Al7N2P3As2 (R3m); r2SCAN; unit cell volume (hexagonal axes) 756.7 Å³; number of atoms in the cell 42
Sc3Ag3VS8 (R-3m); r2SCAN; unit cell volume (hexagonal axes) 902.1 Å³; number of atoms in the cell 45
SnHgSeTe (R3m); PBE+D3(BJ); unit cell volume (hexagonal axes, Z = 3) 391.7 Å³
NaBiZrTiO6 (Cm); MACE-MPA-0 (machine-learned potential); unit cell volume 339.5 Å³; number of formula units Z 2
B2 AuMg (Pm-3m); r2SCAN; unit cell volume (Z = 1) 35.01 Å³
YAgMnCl6 (P-31c); r2SCAN+U+rVV10; unit cell volume 443.9 Å³; number of atoms in the cell 18
Y4Sb3 (R-3m); LDA; unit cell volume (hexagonal axes, Z = 3) 596.8 Å³
LaBO3 (P-1); r2SCAN; unit cell volume 261.8 Å³; number of formula units Z 4
Heusler MnNi2Sn (Fm-3m); r2SCAN+rVV10; unit cell volume 215.6 Å³; number of atoms in the cell 16; volume per atom 13.48 Å³
chalcopyrite AgAlS2 (I-42d); r2SCANh; unit cell volume (Z = 4) 339.4 Å³
pavonite (AgBi3S5); HSE06; unit cell volume (36 atoms) 905.8 Å³
LuYAl2O6 (R32); PBEsol; unit cell volume (hexagonal axes, 30 atoms) 296.7 Å³
Ag3Al (R-3m); r2SCAN+SOC; unit cell volume (hexagonal axes) 201.5 Å³; number of formula units Z 3
Cu3Au4 (I4/mmm); r2SCAN; unit cell volume (14 atoms) 209.4 Å³; volume per atom 14.96 Å³
ZrTiS4 (P-1); SCAN+rVV10; unit cell volume 227.2 Å³; number of formula units Z 2
NaLiInGaS4 (C2); PET-OMAD-S (machine-learned potential); unit cell volume 370.5 Å³; number of formula units Z 2